DFT results

According to r2SCAN+rVV10, AgNbO3 (space group Pm-3m) has a conventional cell volume of 61.69 Å³ and a number of atoms in the cell of 5.
According to PBEsol, Na2TlBiBr6 (space group R3) has a conventional cell volume (hexagonal axes) of 1003 Å³ and a number of atoms in the cell of 30.
According to r2SCAN+D4, BiHgNaCs (space group R3m) has a conventional cell volume (hexagonal axes, 12 atoms) of 486.4 Å³.
At the r2SCAN+SOC level, Zn$_3$Au$_4$Hf (space group P4/mmm) shows a conventional cell volume of 132.6 Å³ and a number of atoms in the cell of 8.
At the WC level, NbSiC$_2$ (space group P6$_3$mc) shows a conventional cell volume of 97.24 Å³ and a number of formula units Z of 2.
According to r2SCAN, Au$_5$AgCd$_2$ (space group I4/mmm) has a conventional cell volume of 287.9 Å³ and a number of formula units Z of 2.
According to PBEsol, Ti$_3$SrBa$_2$O$_9$ (space group P3m1) has a conventional cell volume (Z = 1) of 185.8 Å³.
According to PBEsol, Nb$_3$TaC$_4$ (space group Pm-3m) has a conventional cell volume of 87.92 Å³ and a number of formula units Z of 1.